1. orthorhombic Zr2AtBr5 (space group Amm2, No. 38): r²SCAN+rVV10 mean Bader basin volume (Zr) 14.3 Å³, mean Bader basin volume (At) 48.7 Å³, mean Bader basin volume (Br) 37.0 Å³